crystal & space group & method & formation energy per oxygen atom in the random phase approximation [eV] \\
\hline
LiMgVO4 & Cmcm & derived from the RPA on formation and cohesion (on r²SCAN's orbitals) & -4.64 \\